compound; space group; case; theory; remark; ΔE_H* (HSE06+D4) [eV]
CuPt-ordered GaAlAs2; R3m; (11-20) surface; the study of adsorption in HSE06+D4 (starting from r2SCAN+rVV10's structures); -; 0.69
κ-Zr9Re4B; -; (10-10) surface; the study of adsorption in HSE06+D4 (starting from r2SCAN's structures); on one of two sides that nearly tie; -1.46